{"formula": "tetragonal Zr4Ag5", "sg": "I4/mmm, No. 139", "xc": "DFT (r2SCAN)", "product of resistivity and electron mean free path along the least favourable axis [×10⁻¹⁶ Ω m²]": 19.6}
{"formula": "orthorhombic Ba2Zn5Si", "sg": "Cmcm, No. 63", "xc": "DFT (r2SCAN)", "product of resistivity and electron mean free path along the least favourable axis [×10⁻¹⁶ Ω m²]": 42.3}
{"formula": "monoclinic LaMg3Pd", "sg": "P21/m, No. 11", "xc": "DFT (r2SCAN)", "product of resistivity and electron mean free path along the least favourable axis [×10⁻¹⁶ Ω m²]": 29.1}
{"formula": "white tin (elemental tin)", "xc": "DFT (r2SCAN)", "product of resistivity and electron mean free path along the least favourable axis [×10⁻¹⁶ Ω m²]": 9.63}
{"formula": "orthorhombic InGa2", "sg": "Imma, No. 74", "xc": "DFT (r2SCAN)", "product of resistivity and electron mean free path along the least favourable axis [×10⁻¹⁶ Ω m²]": 9.33}
{"formula": "monoclinic LaPd3P2", "sg": "C2/m, No. 12", "xc": "DFT (r2SCAN)", "product of resistivity and electron mean free path along the least favourable axis [×10⁻¹⁶ Ω m²]": 42.3}
{"formula": "hexagonal Zr4AlPN2", "sg": "P-6m2, No. 187", "xc": "DFT (r2SCAN)", "product of resistivity and electron mean free path along the least favourable axis [×10⁻¹⁶ Ω m²]": 29.5}
{"formula": "rhombohedral Ba2Au15Sn2", "sg": "R-3m, No. 166", "xc": "DFT (r2SCAN)", "product of resistivity and electron mean free path along the least favourable axis [×10⁻¹⁶ Ω m²]": 29.3}
{"formula": "orthorhombic DyPdAl", "sg": "Pnma, No. 62", "xc": "DFT (r2SCAN)", "product of resistivity and electron mean free path along the least favourable axis [×10⁻¹⁶ Ω m²]": 26.4}
{"formula": "Ti5NbIn2", "sg": "I4/mmm", "xc": "DFT (r2SCAN)", "product of resistivity and electron mean free path along the least favourable axis [×10⁻¹⁶ Ω m²]": 70.5}
{"formula": "Na2Ag3Zn", "sg": "R-3m", "xc": "DFT (r2SCAN)", "product of resistivity and electron mean free path along the least favourable axis [×10⁻¹⁶ Ω m²]": 20.2}
{"formula": "orthorhombic LaNiAs2", "sg": "Cmcm, No. 63", "xc": "DFT (r2SCAN)", "product of resistivity and electron mean free path along the least favourable axis [×10⁻¹⁶ Ω m²]": 60.6}